First-principles data

Q: What does r2SCAN meta-GGA give for Ra3 Sn1 [No. 62]?
A: The volume of the unit cell is 884.5 Å³, the number of atoms in the cell is 16 and the volume per atom is 55.28 Å³.

Task: estimate the DFT (PBEsol) result for Ra1 S1 Sr1 Te1 [No. 160].
Answer: unit cell volume (hexagonal axes) 423.0 Å³ and number of atoms in the cell 12

Task: estimate the DFT (PBEsol) result for manganese silicon nitride [No. 33].
Answer: volume of the conventional unit cell 166.4 Å³ and number of formula units Z 4

Task: estimate the PBE+U result for In1 O9 Tl1 V4 [No. 12].
Answer: volume of the unit cell 852.0 Å³ and number of formula units Z 4

Q: What does r2SCAN meta-GGA give for Ca3Ti2O7 [I4/mmm]?
A: The cell volume V is 287.5 Å³ and the number of atoms in the cell is 24.

Task: estimate the r2SCAN meta-GGA result for La3 N1 S3 [No. 62].
Answer: unit cell volume 680.7 Å³ and number of atoms in the cell 28

Task: estimate the rigid-ion Morse (force field) result for reidite (zirconium silicate) [No. 88].
Answer: cell volume 238.4 Å³, number of atoms in the cell 24 and volume per atom 9.935 Å³

Task: estimate the r2SCAN meta-GGA result for BeSe [P63/mmc].
Answer: unit cell volume 59.33 Å³ and number of formula units Z 2

Q: What does LAK give for Ruddlesden-Popper strontium orthotitanate?
A: The volume of the unit cell is 195.6 Å³ and the number of formula units Z is 2.

Task: estimate the DFT (PBEsol) result for Ge1 S3 Sr2 [No. 15].
Answer: volume of the conventional unit cell 594.3 Å³, number of atoms in the cell 24 and volume per atom 24.76 Å³

Task: estimate the DFT (PBE) result for Ce3 Co5 Ni1 [No. 74].
Answer: unit cell volume (Z = 4) 533.2 Å³ and volume per atom 14.81 Å³

Task: estimate the r2SCAN meta-GGA result for indium monoselenide [No. 58].
Answer: unit cell volume (8 atoms) 221.8 Å³

Task: estimate the optB88-vdW result for In3GaSe4 [Pm].
Answer: cell volume V 239.8 Å³ and number of atoms in the cell 8

Task: estimate the PET-OMAD-S (machine-learned potential) result for Al2 In2 P3 Sb1 [No. 38].
Answer: volume of the conventional unit cell 396.8 Å³, number of formula units Z 2 and volume per atom 24.80 Å³

Task: estimate the DFT (PBEsol) result for Ge2TeS [P4/mmm].
Answer: unit cell volume 90.75 Å³ and number of atoms in the cell 4

Task: estimate the r2SCAN meta-GGA result for Cd2 Eu1 Sb2 [No. 164].
Answer: volume of the conventional unit cell 149.6 Å³ and number of atoms in the cell 5

Task: estimate the r2SCAN meta-GGA result for zirconium silicon sulfide [No. 166].
Answer: conventional cell volume (hexagonal axes, 18 atoms) 377.1 Å³

Q: What does r2SCAN meta-GGA give for Co3Pt5 [Cmmm]?
A: The cell volume is 224.2 Å³ and the number of formula units Z is 2.

Q: What does DFT (PBEsol) give for As2 Be2 Li1 Na1 [No. 164]?
A: The unit cell volume is 99.93 Å³ and the number of formula units Z is 1.

Task: estimate the DFT (PBEsol) result for Mg2SSe [Pmmn].
Answer: cell volume 150.2 Å³, number of formula units Z 2 and volume per atom 18.77 Å³

Task: estimate the GFN1-xTB (tight binding) result for Ag1 Cu8 [No. 162].
Answer: unit cell volume (Z = 1) 130.5 Å³

Q: What does DFT (PBEsol) give for Tl2Cu2STe [Amm2]?
A: The volume of the conventional unit cell is 308.1 Å³ and the number of atoms in the cell is 12.

Q: What does r²SCAN+rVV10 give for As1 Cs1 Rb1 [No. 51]?
A: The volume of the unit cell is 769.5 Å³, the number of atoms in the cell is 18 and the volume per atom is 42.75 Å³.

Q: What does DFT (PBEsol) give for Al2 Co1 [No. 225]?
A: The cell volume is 176.1 Å³, the number of formula units Z is 4 and the volume per atom is 14.67 Å³.

Q: What does r²SCAN+rVV10 give for Cs4 O3 S4 V2 [No. 62]?
A: The volume of the conventional unit cell is 1417 Å³ and the number of formula units Z is 4.

Task: estimate the r2SCAN meta-GGA result for La6ZnSi2 [Immm].
Answer: volume of the unit cell (36 atoms) 1094 Å³

Q: What does DFT (PBEsol) give for Mo1 Nb1 [No. 221]?
A: The volume of the conventional unit cell (2 atoms) is 32.52 Å³.

Task: estimate the r2SCAN meta-GGA result for Au2 Cu3 La1 [No. 191].
Answer: unit-cell volume 107.4 Å³ and number of formula units Z 1

Task: estimate the r2SCAN meta-GGA result for In2 Mg6 Sr1 [No. 123].
Answer: unit cell volume (9 atoms) 232.1 Å³

Q: What does r²SCAN+rVV10 give for Br6 Mg2 Tl1 [No. 2]?
A: The unit-cell volume (Z = 2) is 526.9 Å³.

Q: What does r²SCAN+rVV10 give for C34H22F4 [No. 2]?
A: The unit cell volume (Z = 1) is 589.2 Å³.

Task: estimate the r²SCAN+rVV10 result for Al13O9 [Pmc21].
Answer: cell volume V 538.6 Å³ and number of atoms in the cell 44